Simulation summary

Within r²SCAN, GaAl14Si (Amm2) is found to have a stiffness coefficient c44 of 30.2 GPa, a stiffness coefficient c55 of 26.0 GPa and a stiffness coefficient c66 of 26.1 GPa.

Within r²SCAN, La1 Lu3 S6 (#11) is found to have a stiffness coefficient c46 of -2.2 GPa.

Within r²SCAN, monoclinic La2Ti2O7 is found to have a stiffness coefficient c46 of 1.0 GPa.

Within r²SCAN, Ni1 Pt5 Rh2 (#69) is found to have a stiffness coefficient c11 of 411 GPa, a stiffness coefficient c12 of 190 GPa, a stiffness coefficient c13 of 137 GPa, a stiffness coefficient c22 of 338 GPa, a stiffness coefficient c23 of 190 GPa and a stiffness coefficient c33 of 398 GPa.